Compound & Space group & Method & Cell volume per atom [Å3/atom] \\
\hline
CaBe3O4 & P-62c & HSE06 & 9.7 \\
AgAu3Ga4O8 & R-3m & MACE-MPA-0 (machine-learned potential) & 12.6 \\